Simulation summary

SrY₂In₃ (space group P4/mmm) / DFT-r2SCAN / n(Y 4d) per atom summed over filled states 2.1 / band center ε_4d − EF of occupied Y states -2.09 eV / n(In 5s) per atom summed over filled states 1.3 / band center ε_5s − EF of occupied In states -5.66 eV / n(In 5p) per atom summed over filled states 2.4 / band center ε_5p − EF of occupied In states -1.93 eV